Q: What does PET-MAD-S 1.6 (machine-learned potential) give for orthorhombic Pt3Ag5 (Cmmm)?
A: The unit cell volume is 262.9 Å³ and the number of formula units Z is 2.

Q: What does GGA-PBEsol give for BaSeO4 (F-43m)?
A: The unit cell volume (24 atoms) is 432.8 Å³.

Task: estimate the BLYP result for tetragonal Pb2SnTiO6 (P4/mmm).
Answer: unit cell volume (10 atoms) 139.8 Å³ and volume per atom 13.98 Å³

Q: What does r²SCAN give for Ta3W2B5 (C2/c)?
A: The unit cell volume (Z = 4) is 433.6 Å³ and the volume per atom is 10.84 Å³.

Q: What does r²SCAN give for monoclinic SnGaSiN3 (Cc)?
A: The unit cell volume (24 atoms) is 306.7 Å³ and the volume per atom is 12.78 Å³.

Q: What does GGA-PBEsol give for ZrCuAl2 (Cmcm)?
A: The unit cell volume is 255.8 Å³, the number of formula units Z is 4 and the volume per atom is 15.98 Å³.

Q: What does r2SCAN-L give for tetragonal Hf2SiGeO8 (I-4m2)?
A: The unit cell volume is 268.1 Å³, the number of formula units Z is 2 and the volume per atom is 11.17 Å³.

Q: What does LDA give for trigonal Ba2CaS3 (P-3m1)?
A: The unit cell volume is 166.6 Å³ and the number of atoms in the cell is 6.

Task: estimate the r2SCAN+rVV10 result for rhombohedral Cs3AgTe2 (R-3m).
Answer: unit cell volume (hexagonal axes, 18 atoms) 875.2 Å³

Task: estimate the MACE-MPA-0 (machine-learned potential) result for Ti2Si2O7 (C2/m).
Answer: unit cell volume (Z = 2) 248.4 Å³

Q: What does r2SCAN+rVV10 give for tetragonal TiV2MoO10 (P4/n)?
A: The unit cell volume is 347.8 Å³, the number of formula units Z is 2 and the volume per atom is 12.42 Å³.

Q: What does r²SCAN give for hexagonal CaYPd4Ga2 (P-6m2)?
A: The unit cell volume is 151.5 Å³ and the number of formula units Z is 1.